According to r2SCAN+rVV10, monoclinic Ca-Ni compound Ca2Ni [C2/m] has a 450 nm reflectance of 57 %, a 550 nm reflectance of 57 %, a 633 nm reflectance of 58 % and a 650 nm reflectance of 58 %.
According to DFT (r2SCAN), monoclinic silver sulfide (Ag7S5) [C2/m] has a 450 nm reflectance of 17 %, a 550 nm reflectance of 26 %, a 633 nm reflectance of 42 % and a 650 nm reflectance of 44 %.
At the DFT (r2SCAN) level, orthorhombic Hf-Ru-Ir compound Hf2RuIr [Cmcm] shows a 450 nm reflectance of 46 %, a 550 nm reflectance of 48 %, a 633 nm reflectance of 52 % and a 650 nm reflectance of 52 %.
At the DFT (r2SCAN) level, hexagonal La-Pd compound La3Pd5 [P-62m] shows a 450 nm reflectance of 45 %, a 550 nm reflectance of 46 %, a 633 nm reflectance of 45 % and a 650 nm reflectance of 45 %.